Calculated properties

crystal	symmetry	functional	remark	result
Tc2CoRu	Pmmn	DFT (r2SCAN)	the magnetic order is undecided	net moment 0.00 μB/formula unit
Pd4CdAl3	Im-3m	DFT-PBEsol	-	magnetic moment per formula unit 0.00 μB
Mo2N	Cmcm	DFT (r2SCAN)	-	magnetic moment 0.00 μB per formula unit
Na2U2O7	C2/m	r2SCAN+rVV10	-	magnetic moment per formula unit 0.00 μB
K3PuSe4	P2/c	r2SCAN+rVV10	-	magnetic moment per formula unit 0.00 μB
Fe4IrCoGe2	P-4m2	HISS	another spin order may be lower	magnetic moment per formula unit 12.28 μB
Np3HfZr2N6	C2/m	DFT (r2SCAN)	-	total magnetic moment per formula unit 0.00 μ_B
YSc2S4	Cmcm	r2SCAN+rVV10	-	net moment 0.00 μB/formula unit
TaSbO5	P-1	DFT (r2SCAN)	-	magnetic moment 0.00 μB per formula unit
Mo2Mn4Zn3C3	C2/c	DFT (r2SCAN)	-	net magnetic moment 0.00 μB per formula unit
Rb2NaCe3S6	C2/m	PBEsol+SOC	another spin order may be lower	net magnetic moment 2.87 μB/formula unit
Ruddlesden-Popper Rb2CdCl4	-	r2SCAN+rVV10	-	magnetic moment 0.00 μB per formula unit
L10 FePt	P4/mmm	r2SCAN+SOC	-	total spin moment 3.52 μB per formula unit
CsNdTe2	R-3m	DFT-PBE	4f moments left out	magnetic moment 0.00 μB/formula unit
YAu2	I4/mmm	r2SCAN+rVV10	-	magnetic moment per formula unit 0.00 μB
Ba2CrTaSO5	I4mm	hybrid DFT (HSE06)	not the ground state	total magnetic moment 3.0 μB per formula unit
Mg14CrBi	Amm2	DFT (r2SCAN)	-	total magnetic moment 0.00 μB per formula unit
Ca2CoAu3	C2/m	DFT (LDA)	-	net magnetic moment 0.00 μB/formula unit
Sb2Se2S	Pnma	r2SCAN+rVV10	-	total spin moment per formula unit 0.00 μB
CuInO2	P-6m2	DFT-PBEsol	doubtful	magnetic moment 0.23 μB per formula unit
Mg3MnO4	C2/m	r2SCAN+U	-	magnetic moment per formula unit 0.00 μB
Mn4S3Se	Cm	DFT (r2SCAN)	not the ground state	total magnetic moment 20.0 μB/formula unit
Co3Fe7SbO16	P63mc	r2SCAN+U	-	magnetic moment per formula unit 26.00 μB
Heusler MnCo2Ga	Fm-3m	DFT (r2SCAN)	-	total spin moment per formula unit 4.60 μB